First-principles data

At the DFT (PBEsol) level, hexagonal BaTiIr$_{6}$Si$_{4}$ (space group P6/mmm, no. 191) shows a conventional cell volume of 194.4 Å³ and a number of atoms in the cell of 12. According to DFT (PBEsol), tetragonal VRu$_{2}$Si (space group P4/mmm, no. 123) has a conventional cell volume of 50.53 Å³ and a number of formula units Z of 1. According to PBEsol+SOC, B2 TiOs (space group Pm$\bar{3}$m, no. 221) has a conventional cell volume (2 atoms) of 28.77 Å³ and a volume per atom of 14.38 Å³. At the r2SCAN meta-GGA level, monoclinic Ba$_{8}$Ag$_{2}$AsP (space group C2/m, no. 12) shows a conventional cell volume of 1242 Å³ and a number of atoms in the cell of 24.